At the r2SCAN level, a neutral Cu vacancy in CaScCu2Ga2 in P-3m1 (36-atom cell) shows an average outward displacement of the defect's nearest neighbors of 0.021 Å and a max. displacement of host atoms of 0.186 Å.
According to r2SCAN, a neutral Hf vacancy (site 2 of 3) in Hf3Ta2NbN6 in P3m1 (48-atom cell) has an average outward displacement of the defect's nearest neighbors of 0.057 Å and a max. displacement of host atoms of 0.063 Å.
According to r2SCAN, a neutral Ti vacancy (site 2 of 2) in Ti4GeC2P in P-6m2 (32-atom cell) has an average outward displacement of the defect's nearest neighbors of 0.097 Å and a max. displacement of host atoms of 0.097 Å.
At the r2SCAN level, a neutral missing Ti atom (v(Ti)) in tetragonal TiHfCN in P4/mmm (calculated in a cell of 32 atoms) shows an average outward displacement of the defect's nearest neighbors of 0.120 Å and a max. displacement of host atoms of 0.153 Å.
At the r2SCAN level, neutral Rh on the Al site (Rh(Al)) (next to 8 Rh) in tetragonal Rh3PtAl4 in P4/mmm (calculated in a cell of 32 atoms) shows an average outward displacement of the defect's nearest neighbors of 0.060 Å and a max. displacement of host atoms of 0.082 Å.
At the r2SCAN level, a neutral missing Co atom (v(Co)) (11-fold site) in hexagonal MnCo6P4 in P-6m2 (calculated in a cell of 33 atoms) shows an average outward displacement of the defect's nearest neighbors of -0.021 Å and a max. displacement of host atoms of 0.107 Å.
At the r2SCAN level, a neutral missing Ni atom (v(Ni)) in monoclinic Ag2Cu3NiSn2 in Pm (calculated in a cell of 32 atoms) shows an average outward displacement of the defect's nearest neighbors of 0.013 Å and a max. displacement of host atoms of 0.185 Å.
At the r2SCAN level, neutral Sc on the Pt site (Sc(Pt)) (site 2 of 2) in tetragonal ScPt2Zn in I-4m2 (calculated in a cell of 36 atoms) shows an average outward displacement of the defect's nearest neighbors of 0.045 Å and a max. displacement of host atoms of 0.163 Å.
According to r2SCAN, neutral Co on the Ru site (Co(Ru)) in orthorhombic VRuCoNi in Pmmm (calculated in a cell of 32 atoms) (remark: doubtful) has an average outward displacement of the defect's nearest neighbors of -0.029 Å and a max. displacement of host atoms of 0.053 Å.
According to r2SCAN, a neutral missing Tl atom (v(Tl)) in rhombohedral Tl3AsSe3 in R3m (calculated in a cell of 28 atoms) has an average outward displacement of the defect's nearest neighbors of -0.040 Å and a max. displacement of host atoms of 0.255 Å.
At the r2SCAN level, a neutral Sc vacancy (site 1 of 2) in Y2ScInN4 in C2/m (32-atom cell) shows an average outward displacement of the defect's nearest neighbors of 0.180 Å and a max. displacement of host atoms of 0.207 Å.
At the r2SCAN+rVV10 level, a neutral missing vanadium atom (Va(V)) (site 2 of 2) in orthorhombic V2NbMoTe8 in Pmm2 (calculated in a cell of 24 atoms) shows an average outward displacement of the defect's nearest neighbors of 0.006 Å and a max. displacement of host atoms of 0.098 Å.